Calculated properties

Task: estimate the LDA against the same mixture relaxed again result for Ba2CaRuSb3 (P21/m) (compare: mixture).
Answer: E(compound) − E(competing-phase mixture) in DFT-LDA 99 meV/atom